Simulation summary

Within r²SCAN, Y2PtGa (space group P4/mmm) is found to have a unit cell volume of 87.96 Å³ and a number of formula units Z of 1.